Computed values

Task: estimate the PET-MAD-S 1.6 (machine-learned potential) result for trigonal AlIn₃N₃As (space group P3m1).
Answer: unit cell volume 272.5 Å³, number of formula units Z 2 and volume per atom 17.03 Å³

Q: What does PET-MAD-S 1.6 (machine-learned potential) give for hexagonal SnTa₄C₂Se (space group P6̄m2)?
A: The unit cell volume is 121.2 Å³ and the number of formula units Z is 1.

Task: estimate the r2SCAN meta-GGA result for hexagonal ZnCuAgY₃Mg₃ (space group P6̄).
Answer: unit cell volume (Z = 1) 202.5 Å³ and volume per atom 22.50 Å³

Q: What does r2SCAN meta-GGA give for MnNi2Al3 (space group P4/mmm)?
A: The unit cell volume (6 atoms) is 74.46 Å³ and the volume per atom is 12.41 Å³.